DFT results

Task: estimate the r2SCAN result for monoclinic YbRb2P2O7 (#15).
Answer: main component Vzz of the EFG tensor at Rb -3.82 ×10²¹ V/m², EFG asymmetry (Rb) 0.43, Rb quadrupolar coupling constant CQ (absolute value) 12.3 MHz, highest nuclear quadrupole resonance frequency of rubidium 6.35 MHz, main component Vzz of the EFG tensor at P 6.56 ×10²¹ V/m² and EFG asymmetry (P) 0.08

Task: estimate the r²SCAN+U result for monoclinic Pb2NiP2O8 (#14).
Answer: bulk modulus 70 GPa

Task: estimate the r2SCAN result for LiAu2Zn2 (C2/m).
Answer: enthalpy of formation -0.37 eV/atom

Task: estimate the r2SCAN result for orthorhombic RhNi2Hf3 (#65).
Answer: real part of the dielectric function at 633 nm -0.82 and absorptive part ε2 of the complex permittivity for 633 nm light 12